Within r2SCAN, Ca4Co3In16 in P4/mmm is found to have an E_above_hull of 52 meV per atom, an E_coh of 2.91 eV per atom, a DOS(EF) of 0.41 per eV per atom, an unrenormalized Sommerfeld coefficient γ0 of 22.3 mJ/(mol K²) and a mass per unit volume of 6.83 g/cm3.
Ca1 Cu3 Y2 in P4/mmm, no. 123 was studied in r2SCAN, where its E_above_hull equals 51 meV per atom, its E_coh equals 3.82 eV per atom, its DOS(EF) equals 0.61 per eV per atom, its unrenormalized Sommerfeld coefficient γ0 equals 8.64 mJ/(mol K²) and its mass per unit volume equals 5.32 g/cm3.
O6 Rh1 Sr3 Zn1 in R-3c, no. 167 was studied in r2SCAN, where its E_above_hull equals 0.0 meV per atom, its E_coh equals 4.94 eV per atom, its DOS(EF) equals 0.42 per eV per atom, its unrenormalized Sommerfeld coefficient γ0 equals 10.9 mJ/(mol K²) and its mass per unit volume equals 5.93 g/cm3.
Au6 Ga2 Ge1 in C2/m, no. 12 was studied in r2SCAN, where its E_above_hull equals 90 meV per atom, its E_coh equals 3.36 eV per atom, its DOS(EF) equals 0.30 per eV per atom, its unrenormalized Sommerfeld coefficient γ0 equals 6.48 mJ/(mol K²), its mass per unit volume equals 14.09 g/cm3 and its formation energy per atom including spin-orbit coupling equals -0.013 eV per atom.
ordered Hf0.125Zr0.625Ti0.25 in Immm, no. 71 was studied in r2SCAN, where its E_above_hull equals 76 meV per atom, its E_coh equals 5.46 eV per atom, its DOS(EF) equals 1.07 per eV per atom, its unrenormalized Sommerfeld coefficient γ0 equals 2.52 mJ/(mol K²), its mass per unit volume equals 6.96 g/cm3 and its formation energy per atom including spin-orbit coupling equals 0.064 eV per atom.
Hf1 P4 Sc2 Y1 in P2/m, no. 10 was studied in r2SCAN, where its E_above_hull equals 26 meV per atom, its E_coh equals 5.68 eV per atom, its DOS(EF) equals 0.20 per eV per atom, its unrenormalized Sommerfeld coefficient γ0 equals 3.76 mJ/(mol K²), its mass per unit volume equals 5.14 g/cm3 and its formation energy per atom including spin-orbit coupling equals -1.665 eV per atom.
Within r2SCAN, Al1 Au3 Zn1 in Cmcm, no. 63 is found to have an E_above_hull of 42 meV per atom, an E_coh of 3.31 eV per atom, a DOS(EF) of 0.23 per eV per atom, an unrenormalized Sommerfeld coefficient γ0 of 2.70 mJ/(mol K²), a mass per unit volume of 14.07 g/cm3 and a formation energy per atom including spin-orbit coupling of -0.256 eV per atom.
Within r2SCAN, Ga1 La2 Ni9 in Cmmm, no. 65 is found to have an E_above_hull of 5 meV per atom, an E_coh of 4.70 eV per atom, a DOS(EF) of 0.71 per eV per atom, an unrenormalized Sommerfeld coefficient γ0 of 20.2 mJ/(mol K²) and a mass per unit volume of 8.49 g/cm3.
Within r2SCAN, Ba1 Cu1 Ga1 Ni1 in R3m, no. 160 is found to have an E_above_hull of 11 meV per atom, an E_coh of 3.63 eV per atom, a DOS(EF) of 0.71 per eV per atom, an unrenormalized Sommerfeld coefficient γ0 of 6.68 mJ/(mol K²) and a mass per unit volume of 6.32 g/cm3.
CaMg2Ga in Cmcm was studied in r2SCAN, where its E_above_hull equals 0.0 meV per atom, its E_coh equals 2.39 eV per atom, its DOS(EF) equals 0.48 per eV per atom, its unrenormalized Sommerfeld coefficient γ0 equals 4.52 mJ/(mol K²) and its mass per unit volume equals 2.72 g/cm3.
Y2Zn2In3 in Cmcm was studied in r2SCAN, where its E_above_hull equals 82 meV per atom, its E_coh equals 3.09 eV per atom, its DOS(EF) equals 0.26 per eV per atom, its unrenormalized Sommerfeld coefficient γ0 equals 4.34 mJ/(mol K²) and its mass per unit volume equals 6.71 g/cm3.
Within r2SCAN, clathrate-I Ba4Au3Si20 is found to have an E_above_hull of 0.0 meV per atom, an E_coh of 4.46 eV per atom, a DOS(EF) of 0.36 per eV per atom, an unrenormalized Sommerfeld coefficient γ0 of 22.9 mJ/(mol K²), a mass per unit volume of 4.94 g/cm3 and a formation energy per atom including spin-orbit coupling of -0.335 eV per atom.
Ga1 Ir2 Mo1 in P4/mmm, no. 123 was studied in r2SCAN, where its E_above_hull equals 5 meV per atom, its E_coh equals 6.09 eV per atom, its DOS(EF) equals 0.35 per eV per atom, its unrenormalized Sommerfeld coefficient γ0 equals 3.28 mJ/(mol K²), its mass per unit volume equals 15.99 g/cm3 and its formation energy per atom including spin-orbit coupling equals -0.393 eV per atom.
In1 Pd6 Pt5 in Cmmm, no. 65 was studied in r2SCAN, where its E_above_hull equals 14 meV per atom, its E_coh equals 4.80 eV per atom, its DOS(EF) equals 1.23 per eV per atom, its unrenormalized Sommerfeld coefficient γ0 equals 34.7 mJ/(mol K²), its mass per unit volume equals 15.57 g/cm3 and its formation energy per atom including spin-orbit coupling equals -0.178 eV per atom.
Ca1 Pd2 Si2 in P4/nmm, no. 129 was studied in r2SCAN, where its E_above_hull equals 50 meV per atom, its E_coh equals 4.69 eV per atom, its DOS(EF) equals 0.42 per eV per atom, its unrenormalized Sommerfeld coefficient γ0 equals 4.90 mJ/(mol K²) and its mass per unit volume equals 5.88 g/cm3.
Ir2 Sr1 Zn2 in I4/mmm, no. 139 was studied in r2SCAN, where its E_above_hull equals 67 meV per atom, its E_coh equals 4.11 eV per atom, its DOS(EF) equals 0.22 per eV per atom, its unrenormalized Sommerfeld coefficient γ0 equals 2.55 mJ/(mol K²), its mass per unit volume equals 10.47 g/cm3 and its formation energy per atom including spin-orbit coupling equals -0.300 eV per atom.
Within r2SCAN, Co2 Ge1 Mg2 in P4/mbm, no. 127 is found to have an E_above_hull of 168 meV per atom, an E_coh of 3.39 eV per atom, a DOS(EF) of 0.80 per eV per atom, an unrenormalized Sommerfeld coefficient γ0 of 9.40 mJ/(mol K²) and a mass per unit volume of 5.27 g/cm3.
Cu2 O1 Se1 in Cmcm, no. 63 was studied in r2SCAN, where its E_above_hull equals 88 meV per atom, its E_coh equals 3.69 eV per atom, its DOS(EF) equals 0.43 per eV per atom, its unrenormalized Sommerfeld coefficient γ0 equals 4.08 mJ/(mol K²) and its mass per unit volume equals 6.65 g/cm3.
Au1 La3 Mg3 Pt2 in P-62m, no. 189 was studied in r2SCAN, where its E_above_hull equals 0.0 meV per atom, its E_coh equals 4.40 eV per atom, its DOS(EF) equals 0.74 per eV per atom, its unrenormalized Sommerfeld coefficient γ0 equals 15.66 mJ/(mol K²), its mass per unit volume equals 8.28 g/cm3 and its formation energy per atom including spin-orbit coupling equals -0.876 eV per atom.
Within r2SCAN, Ge1 S5 Sc7 in Cmcm, no. 63 is found to have an E_above_hull of 15 meV per atom, an E_coh of 5.41 eV per atom, a DOS(EF) of 0.60 per eV per atom, an unrenormalized Sommerfeld coefficient γ0 of 18.5 mJ/(mol K²) and a mass per unit volume of 3.77 g/cm3.
Ca4 Mg5 Y1 in P4/mmm, no. 123 was studied in r2SCAN, where its E_above_hull equals 17 meV per atom, its E_coh equals 2.19 eV per atom, its DOS(EF) equals 0.75 per eV per atom, its unrenormalized Sommerfeld coefficient γ0 equals 17.8 mJ/(mol K²) and its mass per unit volume equals 2.01 g/cm3.
Within r2SCAN, Ba1 Ca1 La2 Ni1 in P4/mmm, no. 123 is found to have an E_above_hull of 90 meV per atom, an E_coh of 3.36 eV per atom, a DOS(EF) of 0.81 per eV per atom, an unrenormalized Sommerfeld coefficient γ0 of 9.60 mJ/(mol K²) and a mass per unit volume of 4.55 g/cm3.
Mg1 S3 Y2 in I4/mmm, no. 139 was studied in r2SCAN, where its E_above_hull equals 53 meV per atom, its E_coh equals 5.16 eV per atom, its DOS(EF) equals 0.25 per eV per atom, its unrenormalized Sommerfeld coefficient γ0 equals 3.54 mJ/(mol K²) and its mass per unit volume equals 4.09 g/cm3.
S3 Ta1 Ti1 in P21/m, no. 11 was studied in r2SCAN, where its E_above_hull equals 106 meV per atom, its E_coh equals 5.68 eV per atom, its DOS(EF) equals 0.40 per eV per atom, its unrenormalized Sommerfeld coefficient γ0 equals 4.75 mJ/(mol K²), its mass per unit volume equals 6.09 g/cm3 and its formation energy per atom including spin-orbit coupling equals -1.378 eV per atom.
Pt2 Rh5 W1 in I4/mmm, no. 139 was studied in r2SCAN, where its E_above_hull equals 0.0 meV per atom, its E_coh equals 6.03 eV per atom, its DOS(EF) equals 0.63 per eV per atom, its unrenormalized Sommerfeld coefficient γ0 equals 11.92 mJ/(mol K²), its mass per unit volume equals 15.79 g/cm3 and its formation energy per atom including spin-orbit coupling equals -0.206 eV per atom.
Within r2SCAN, Cr3 Fe1 V4 in P4/mmm, no. 123 is found to have an E_above_hull of 4 meV per atom, an E_coh of 4.27 eV per atom, a DOS(EF) of 0.61 per eV per atom, an unrenormalized Sommerfeld coefficient γ0 of 11.44 mJ/(mol K²) and a mass per unit volume of 6.84 g/cm3.
Al2 Ta3 in P4132, no. 213 was studied in r2SCAN, where its E_above_hull equals 8 meV per atom, its E_coh equals 6.51 eV per atom, its DOS(EF) equals 0.60 per eV per atom, its unrenormalized Sommerfeld coefficient γ0 equals 7.05 mJ/(mol K²), its mass per unit volume equals 11.84 g/cm3 and its formation energy per atom including spin-orbit coupling equals -0.312 eV per atom.
Y6IrTe5 in C2/m was studied in r2SCAN+rVV10, where its E_above_hull equals 0.0 meV per atom, its E_coh equals 5.38 eV per atom, its DOS(EF) equals 0.45 per eV per atom, its unrenormalized Sommerfeld coefficient γ0 equals 12.8 mJ/(mol K²), its mass per unit volume equals 6.47 g/cm3 and its formation energy per atom including spin-orbit coupling equals -1.523 eV per atom.
Al3 Au1 Y4 in P4/mmm, no. 123 was studied in r2SCAN, where its E_above_hull equals 57 meV per atom, its E_coh equals 4.38 eV per atom, its DOS(EF) equals 0.52 per eV per atom, its unrenormalized Sommerfeld coefficient γ0 equals 9.92 mJ/(mol K²), its mass per unit volume equals 5.61 g/cm3 and its formation energy per atom including spin-orbit coupling equals -0.553 eV per atom.
Cr4GeSe8 in F-43m was studied in r2SCAN, where its E_above_hull equals 14 meV per atom, its E_coh equals 3.63 eV per atom, its DOS(EF) equals 0.06 per eV per atom, its unrenormalized Sommerfeld coefficient γ0 equals 1.7 mJ/(mol K²) and its mass per unit volume equals 5.25 g/cm3.
V3 W13 in Amm2, no. 38 was studied in r2SCAN, where its E_above_hull equals 8 meV per atom, its E_coh equals 7.42 eV per atom, its DOS(EF) equals 0.36 per eV per atom, its unrenormalized Sommerfeld coefficient γ0 equals 13.8 mJ/(mol K²), its mass per unit volume equals 17.13 g/cm3 and its formation energy per atom including spin-orbit coupling equals -0.061 eV per atom.
Br12 Cs4 Cu1 Sb2 in C2/m, no. 12 was studied in r2SCAN+rVV10, where its E_above_hull equals 0.0 meV per atom, its E_coh equals 2.90 eV per atom, its DOS(EF) equals 0.14 per eV per atom, its unrenormalized Sommerfeld coefficient γ0 equals 6.5 mJ/(mol K²), its mass per unit volume equals 4.64 g/cm3 and its formation energy per atom including spin-orbit coupling equals -1.286 eV per atom.